Calculated properties

| formula | space group | functional | result |
|---|---|---|---|
| chromium rhodium nitride Cr3Rh2N | P4132, no. 213 | DFT (r2SCAN) | minimum chromium–nitrogen bond distance d_min 2.07 angstrom; shortest Rh–Rh bond length 2.47 angstrom |
| cesium potassium cerium sulfide CsKCeS3 | C2/c, no. 15 | r²SCAN+rVV10 shifted to the HSE06 gap | refractive index extrapolated to infinite wavelength 2.10; electronic contribution to the dielectric constant 4.42; n at 589 nm 2.39; long-wavelength birefringence 0.211; 589 nm birefringence 0.393; lowest photon energy with direct absorption coefficient α_dir ≥ 1 μm⁻¹ 2.32 eV |
| KHgSbBr6 | P312, no. 149 | r²SCAN+rVV10 | ΔHf -0.89 eV atom⁻¹ |
| thallium mercury chloride Tl2HgCl2 | Cmcm, no. 63 | r²SCAN+rVV10 shifted to the HSE06 gap | calculated absorption onset relative to the band gap 0.33 eV; lowest photon energy with direct absorption coefficient α_dir ≥ 10 μm⁻¹ 2.79 eV; linear absorption coefficient (direct transitions, 589 nm) 7.5 per μm; theoretical maximum power conversion efficiency of a 0.5 μm thick solar cell from direct absorption 22.5 % |